Simulation summary

When half-Heusler HfCoBi (space group F-43m) is calculated with r2SCAN meta-GGA, the dimensionless Fröhlich coupling strength for electrons is 0.438, the binding energy of the electron polaron is 14 meV, the m*_pol (electron) is 1.5 m_0, the valence-band Fröhlich constant is 0.285, the stabilisation energy of the hole polaron is 9.3 meV and the hole effective mass including the polaron correction is 0.67 m_0.

We ran r2SCAN+rVV10 on NaLuO₂ (space group #166) and found that its average volume per atom is 12.9 Å³/atom.

We ran r2SCAN and r2SCAN+rVV10 on SeS₂ (space group #5) and found that its highest linear electro-optical (Pockels) coefficient is 5.04 pm/V, its largest product of the cubed refractive index and the Pockels coefficient is 49.5 pm/V and its largest electro-optic n³r normalised to the permittivity along the field is 10.1 pm/V.

When Cu₁₅Zn₄Ge (space group #123) is calculated with r2SCAN meta-GGA, the unscreened Drude plasma energy is 7.60 eV, the minimum unscreened plasma energy over polarizations is 7.17 eV, the first (lowest) plasmon energy is 12.56 eV, the plasmonic quality factor −ε1/ε2 at 633 nm is 2.3, the percentage of solar radiation absorbed by an opaque slab is 19 % and the daylight transmittance of a 10 nm film is 43 %.

We ran r2SCAN meta-GGA on MgPdAgGe (space group F-43m) and found that its reflectivity at 450 nm is 54 %, its reflectivity at 550 nm is 50 %, its reflectivity at 633 nm is 44 % and its reflectivity at 650 nm is 42 %.

We ran r2SCAN+rVV10 on Tl₅Br₄Cl (space group #71) and found that its occupied Cl 3p band centre relative to the VBM is -2.40 eV.

When SnGe3Si6 (space group I-4m2) is calculated with r2SCAN meta-GGA, the lattice constant a is 3.969 Å, the cell parameter along the c axis is 28.12 Å, the density is 3.786 g/cc, the average nearest-neighbor distance is 2.411 Å, the shortest bond length from Sn to its first coordination sphere is 2.550 Å and the longest Sn bond length in the first coordination shell is 2.550 Å.

When Ba(AsF₆)₂ (space group #221) is calculated with r2SCAN meta-GGA (remark: has imaginary modes; without LO-TO splitting), the highest optical phonon frequency at Γ is 773 cm⁻¹.

When Mn₂NF (space group #129) is calculated with r2SCAN meta-GGA, the density is 5.48 g/cc, the decomposition energy ΔEd (compound minus competing phases) is 210 meV per atom, the atomization energy per atom is 4.27 eV atom⁻¹ and the density of states at the Fermi energy is 0.21 per eV per atom.

When Cu2FeSc3O7 (space group R3m) is calculated with r2SCAN+U, the B0 is 165 GPa.

When Cu4AgAl5 (space group P4/mmm) (+1.2% uniaxial strain along [110]) is calculated with HSEsol, the computed VBM–CBM gap is 0.00 eV.

When Cs₂EuBr₄ (space group #139) is calculated with r2SCAN+rVV10, the in-plane (ab) electron effective mass is 0.38 m_0 and the conduction-band effective mass along c is 3.2 m_0.